DFT results

| Crystal | Symmetry | Method | Result | lab value |
|---|---|---|---|---|
| LaCu4 | I-4m2, tetragonal | r²SCAN | ΔE_hull 8 meV/atom; atomisation energy per atom 4.04 eV atom⁻¹; DOS at the Fermi level 0.45 per eV per atom; bare linear specific-heat coefficient γb 5.30 mJ/(mol K²); mass per unit volume 7.88 g/cm^3 | - |
| Mg7In2Ga2 | C2/m, monoclinic | r²SCAN | ΔE_hull 71 meV/atom; atomisation energy per atom 2.12 eV atom⁻¹; DOS at the Fermi level 0.32 per eV per atom; bare linear specific-heat coefficient γb 8.5 mJ/(mol K²); mass per unit volume 3.73 g/cm^3 | - |
| Hf2Pt9Zn | P4/mmm | r²SCAN | ΔE_hull 0.0 meV/atom; atomisation energy per atom 6.36 eV atom⁻¹; DOS at the Fermi level 0.53 per eV per atom; bare linear specific-heat coefficient γb 15.0 mJ/(mol K²); mass per unit volume 19.28 g/cm^3; formation energy with SOC -0.891 eV atom⁻¹ | - |
| PdPt2In2 | C2/c, monoclinic | r²SCAN | ΔE_hull 96 meV/atom; atomisation energy per atom 4.54 eV atom⁻¹; DOS at the Fermi level 0.33 per eV per atom; bare linear specific-heat coefficient γb 3.90 mJ/(mol K²); mass per unit volume 14.05 g/cm^3; formation energy with SOC -0.463 eV atom⁻¹ | - |
| Sc4RhPd2 | Cmmm, orthorhombic | r²SCAN | ΔE_hull 62 meV/atom; atomisation energy per atom 5.04 eV atom⁻¹; DOS at the Fermi level 0.61 per eV per atom; bare linear specific-heat coefficient γb 10.01 mJ/(mol K²); mass per unit volume 6.05 g/cm^3 | - |
| Ti3Bi | Cmcm, orthorhombic | r²SCAN | ΔE_hull 26 meV/atom; atomisation energy per atom 4.25 eV atom⁻¹; DOS at the Fermi level 0.68 per eV per atom; bare linear specific-heat coefficient γb 6.44 mJ/(mol K²); mass per unit volume 7.80 g/cm^3; formation energy with SOC -0.131 eV atom⁻¹ | - |
| ScCu | Cmcm | r²SCAN | ΔE_hull 31 meV/atom; atomisation energy per atom 4.20 eV atom⁻¹; DOS at the Fermi level 0.81 per eV per atom; bare linear specific-heat coefficient γb 3.82 mJ/(mol K²); mass per unit volume 5.14 g/cm^3 | - |
| Y2Pd3 | Cmce, orthorhombic | r²SCAN | ΔE_hull 110 meV/atom; atomisation energy per atom 4.93 eV atom⁻¹; DOS at the Fermi level 0.49 per eV per atom; bare linear specific-heat coefficient γb 5.80 mJ/(mol K²); mass per unit volume 7.99 g/cm^3 | - |
| Co2Ge | P4/nmm, tetragonal | r²SCAN | ΔE_hull 145 meV/atom; atomisation energy per atom 4.37 eV atom⁻¹; DOS at the Fermi level 0.70 per eV per atom; bare linear specific-heat coefficient γb 4.98 mJ/(mol K²); mass per unit volume 8.61 g/cm^3 | Co2Ge (hexagonal, P63/mmc): density 8.91 g/cm³ (theoretical) |
| Cu8ZnIn3 | R3m | r²SCAN | ΔE_hull 42 meV/atom; atomisation energy per atom 3.33 eV atom⁻¹; DOS at the Fermi level 0.31 per eV per atom; bare linear specific-heat coefficient γb 8.8 mJ/(mol K²); mass per unit volume 8.96 g/cm^3 | - |
| Cu6MgOF11 | P1 | r²SCAN | ΔE_hull 93 meV/atom; atomisation energy per atom 3.88 eV atom⁻¹; DOS at the Fermi level 0.41 per eV per atom; bare linear specific-heat coefficient γb 18.4 mJ/(mol K²); mass per unit volume 4.52 g/cm^3 | - |
| Zr2AgAl | I4/mmm, tetragonal | r²SCAN | ΔE_hull 102 meV/atom; atomisation energy per atom 4.70 eV atom⁻¹; DOS at the Fermi level 0.78 per eV per atom; bare linear specific-heat coefficient γb 7.40 mJ/(mol K²); mass per unit volume 6.73 g/cm^3 | - |
| WMnB | C2/m | r²SCAN | ΔE_hull 124 meV/atom; atomisation energy per atom 6.03 eV atom⁻¹; DOS at the Fermi level 0.30 per eV per atom; bare linear specific-heat coefficient γb 2.13 mJ/(mol K²); mass per unit volume 12.42 g/cm^3; formation energy with SOC -0.223 eV atom⁻¹ | - |
| Y2Ni3Ga4Al | P-4m2, tetragonal | r²SCAN | ΔE_hull 84 meV/atom; atomisation energy per atom 4.33 eV atom⁻¹; DOS at the Fermi level 0.53 per eV per atom; bare linear specific-heat coefficient γb 12.6 mJ/(mol K²); mass per unit volume 6.61 g/cm^3 | - |
| MgIrB | P-6m2, hexagonal | r²SCAN | ΔE_hull 58 meV/atom; atomisation energy per atom 5.45 eV atom⁻¹; DOS at the Fermi level 0.25 per eV per atom; bare linear specific-heat coefficient γb 1.77 mJ/(mol K²); mass per unit volume 8.86 g/cm^3; formation energy with SOC -0.422 eV atom⁻¹ | - |
| KBeTiTe3 | P21/m | r²SCAN+rVV10 | ΔE_hull 20 meV/atom; atomisation energy per atom 3.71 eV atom⁻¹; DOS at the Fermi level 0.12 per eV per atom; bare linear specific-heat coefficient γb 1.68 mJ/(mol K²); mass per unit volume 4.60 g/cm^3; formation energy with SOC -0.825 eV atom⁻¹ | - |
| Sr3Ir2Ge3 | Cmcm, orthorhombic | r²SCAN | ΔE_hull 67 meV/atom; atomisation energy per atom 4.54 eV atom⁻¹; DOS at the Fermi level 0.49 per eV per atom; bare linear specific-heat coefficient γb 9.36 mJ/(mol K²); mass per unit volume 7.52 g/cm^3; formation energy with SOC -0.625 eV atom⁻¹ | - |
| BaRu4P12 | Im-3, cubic | r²SCAN | ΔE_hull 32 meV/atom; atomisation energy per atom 4.66 eV atom⁻¹; DOS at the Fermi level 0.21 per eV per atom; bare linear specific-heat coefficient γb 8.5 mJ/(mol K²); mass per unit volume 5.65 g/cm^3 | - |
| Y3Rh2Si4 | C2/m, monoclinic | r²SCAN | ΔE_hull 57 meV/atom; atomisation energy per atom 5.66 eV atom⁻¹; DOS at the Fermi level 0.46 per eV per atom; bare linear specific-heat coefficient γb 9.90 mJ/(mol K²); mass per unit volume 5.77 g/cm^3 | - |
| Sr3Zn2Sn2 | Immm | r²SCAN | ΔE_hull 15 meV/atom; atomisation energy per atom 2.72 eV atom⁻¹; DOS at the Fermi level 0.38 per eV per atom; bare linear specific-heat coefficient γb 6.23 mJ/(mol K²); mass per unit volume 4.83 g/cm^3; formation energy with SOC -0.602 eV atom⁻¹ | - |
| K2PuHfS4 | P2/m, monoclinic | r²SCAN | ΔE_hull 29 meV/atom; atomisation energy per atom 4.71 eV atom⁻¹; DOS at the Fermi level 0.38 per eV per atom; bare linear specific-heat coefficient γb 7.28 mJ/(mol K²); mass per unit volume 5.30 g/cm^3; formation energy with SOC -1.807 eV atom⁻¹ | - |
| Ta2AuAl3 | P63/mmc, hexagonal | r²SCAN | ΔE_hull 0.0 meV/atom; atomisation energy per atom 5.45 eV atom⁻¹; DOS at the Fermi level 0.21 per eV per atom; bare linear specific-heat coefficient γb 2.94 mJ/(mol K²); mass per unit volume 11.24 g/cm^3; formation energy with SOC -0.449 eV atom⁻¹ | - |
| TaPt8Ga2 | C2/m, monoclinic | r²SCAN | ΔE_hull 75 meV/atom; atomisation energy per atom 5.92 eV atom⁻¹; DOS at the Fermi level 0.68 per eV per atom; bare linear specific-heat coefficient γb 17.7 mJ/(mol K²); mass per unit volume 18.54 g/cm^3; formation energy with SOC -0.521 eV atom⁻¹ | - |
| Y2CoGa2 | C2/m, monoclinic | r²SCAN | ΔE_hull 53 meV/atom; atomisation energy per atom 4.29 eV atom⁻¹; DOS at the Fermi level 0.59 per eV per atom; bare linear specific-heat coefficient γb 6.95 mJ/(mol K²); mass per unit volume 6.05 g/cm^3 | - |